Calculated properties

| compound | space group | system | functional | acceptor transition level of the dopant relative to the valence-band maximum [eV] | depth of the defect's deepest level from the nearer band edge [eV] |
|---|---|---|---|---|---|
| monoclinic PbSnP₄N₈ | Pc, monoclinic | P-site Si | r²SCAN+rVV10, against HSE06's band edges | 0.44 | 0.44 |